When Ba2RhCuGa6 in R-3m is calculated with DFT (r2SCAN), the bulk modulus is 68 GPa.
When Sr2PtIrN2 in Pmmm is calculated with DFT (r2SCAN), the bulk modulus is 114 GPa.
When Zr3MnAl3Ge2 in P-62m is calculated with DFT (r2SCAN), the bulk modulus is 123 GPa.
When Cd3Be2SSe4 in R3m is calculated with MACE-MPA-0 (machine-learned potential), the bulk modulus is 56 GPa.
When CsCd4P2As in P4/mmm is calculated with SevenNet-0+D3(BJ) (machine-learned potential), the bulk modulus is 29 GPa.
We ran hybrid DFT (HSE06) on AlTaN2O in P4mm (at 10 GPa) and found that its bulk modulus is 124 GPa.
When Rb3Au7 in Cmmm is calculated with DFT (r2SCAN), the bulk modulus is 55 GPa.
We ran DFT (r2SCAN) on Ti5Ni4P4 in I4/m and found that its bulk modulus is 195 GPa.
We ran DFT (r2SCAN) on PdSnSb in P2_1/c and found that its bulk modulus is 89 GPa.
We ran HSE06+D3(BJ) on WS2 in R-3m and found that its bulk modulus is 62 GPa. Measurements on WS2 (P63/mmc) find a bulk modulus of 61 GPa.
We ran DFT (PBEsol) on Mg3BeP2N6 in P1 and found that its bulk modulus is 172 GPa.
We ran r2SCAN+rVV10 on GeTe2 in Fdd2 and found that its bulk modulus is 18 GPa.
We ran PET-OMat-S (machine-learned potential) on Cd2Mg4S5Se in P3m1 and found that its bulk modulus is 52 GPa.
We ran optB88-vdW on CoBr2 (cobalt(II) bromide) in P-3m1 and found that its bulk modulus is 26 GPa. When it is measured, the bulk modulus is 24.9 GPa.
When Ti2SiCrC4 in P3m1 is calculated with MACE-MPA-0 (machine-learned potential), the bulk modulus is 137 GPa.
When LaZn2Si2 in P4/nmm is calculated with DFT (r2SCAN), the bulk modulus is 85 GPa.